Calculated properties

Ga2Sc2AlN5 (R3m), at 9 GPa by r2SCAN -> static k value 36.8
monoclinic CaGaGe (C2/m, no. 12) by r2SCAN -> density of states at the Fermi level 0.23 per eV per atom
Ni2MnPtO8 (P2/m) by r2SCAN+U -> Mn–O nearest-neighbor distance 1.89 Å, Ni–O nearest-neighbor distance 1.90 Å, Pt–O nearest-neighbor distance 1.92 Å
C4H14Li2O12P4 (C2/c), electrons by r2SCAN with spin–orbit coupling -> peak τ-scaled power factor σS²/τ at 300 K 3.6 ×10¹⁰ W/(m K² s), peak τ-scaled power factor σS²/τ at 600 K 9.8 ×10¹⁰ W/(m K² s), peak τ-scaled power factor σS²/τ at 900 K 16 ×10¹⁰ W/(m K² s)
MgAs2 (I4122) by Meep, on r2SCAN+rVV10 with the gap of HSE06 -> wire-grid extinction ratio (ER) at λ = 365 nm 45.5 dB, wire-grid polarizer transmittance at 365 nm 57 %
monoclinic CuMg2InSe4 (Cm, no. 8) by r2SCAN with spin–orbit coupling (remark: The undoped crystal's own electrons and holes change the coefficient by 10 μV/K or more up to 10¹⁸ per cm³ at 300 K, up to 10¹⁹ at 600 K and up to 10²⁰ at 900 K, and the second set's often at heavier doping and lower temperature too. Those values, of which some even have their sign reversed, hang on the gap, and on giving electrons and holes the same relaxation time. r2SCAN usually makes a gap too narrow. HSE06 gives these bands a gap of 1.02 eV) -> intrinsic S at T = 300 K (DOS scattering model) -390 μV K⁻¹, intrinsic S at T = 600 K (DOS scattering model) -187 μV K⁻¹, intrinsic S at T = 900 K (DOS scattering model) -130 μV K⁻¹
monoclinic CsHg5Cl11 (010) (C2/m, no. 12), top layer 2 Cl, then 2 Hg, from the bulk band edges by HSE06 -> surface ionization potential (IP) 8.06 eV
t-ZrO2, Co substituting for Zr (Co(Zr)) by r2SCAN with HSE06 band edges (remark: further charges may be stable) -> unpaired electron number in the q = +3 state 2, unpaired electron number in the q = 0 state 5, unpaired electron number in the q = -1 state 4, unpaired electron number in the q = -2 state 3, unpaired electron number in the q = -3 state 2
hexagonal Er3Si5 (P-62m, no. 189) by r2SCAN -> G-modulus 71 GPa, Young's modulus E 167 GPa
Ba2Pt2InSn3 (Cm) by r2SCAN -> product of resistivity and electron mean free path along the least favourable axis 31.5 ×10⁻¹⁶ Ω m²
tetragonal Cs3MnCl5 (I4/mcm, no. 140) by r2SCAN+U+rVV10 -> logarithmic volume derivative of the magnetic moment 0.00, bulk modulus of elasticity 15.9 GPa
monoclinic ordered Ge0.5Si3.5As3 (C2/m, no. 12) by r2SCAN0 -> calculated band gap 2.01 eV